First-principles data

Na4NpO5 (space group I4/m) was studied in SevenNet-0 (machine-learned potential), where its bulk modulus K equals 47 GPa.

Sc2Ni9Cu (space group P4/mmm) was studied in DFT-r2SCAN, where its site-resolved magnetic moment (Sc) equals -0.09 Bohr magnetons and its site-resolved magnetic moment (Cu) equals 0.07 Bohr magnetons.

RbBaCuCl4 (space group P21/m) was studied in DFT-HSE06, where its calculated smallest direct band-gap energy Eg,dir equals 4.43 eV and its calculated Eg (with SOC) equals 4.37 eV.

Y3AsS2 (space group P-3m1) was studied in r2SCAN-L (remark: doubtful: it includes the strain energy of another functional's geometry), where its ΔHf equals -2.0 eV per atom.

Within DFT-r2SCAN, Na2Ca4(O2)5 (space group P2_1/c) is found to have a modulus of rigidity of 40 GPa and a Young's modulus E of 103 GPa.

Within r2SCAN+rVV10 with HSE06 band edges, face-centered cubic Ag(100) on a pyrite-type PtAs2(100) substrate (remark: this method failed a lab check: a barrier's change between two metals on one substrate) is found to have a barrier height ΦBn of 0.337 eV.

Sc5ZrNi6 (space group Cmmm) was studied in DFT-r2SCAN, where its dip position in the reflection spectrum equals 560 nm and its reflectance at the dip equals 35 %.

Mg3O2Se (space group Immm) was studied in DFT-PBEsol, where its me* equals 0.22 m_0.